Simulation summary

Q: What does PBE0 give for the (Y_Hf–Sc_Hf) defect complex in monoclinic hafnium oxide [P2₁/c]?
A: The trap level Et − Ev (0/-2) is 1.55 eV.

Task: estimate the rMS-RPBEl result for Fe₃CoPtNi [P4mm].
Answer: magnetic moment 1.9 μB/atom

Q: What does r2SCAN+U give for Li₃MnRuO₆ [C2]?
A: The E_hull is 35 meV/atom and the mass density is 4.33 g/cm^3.

Task: estimate the DFT-r2SCAN result for Li₆MoN₄ [P4₂/nmc] (evaluated at temperature T = 600 K).
Answer: κL along a in a single 100 nm grain 3.8 W/mK, single-grain lattice thermal conductivity κl (b axis, 100 nm grain) 3.8 W/mK and intragrain lattice thermal conductivity along c for a grain size of 100 nm 4.0 W/mK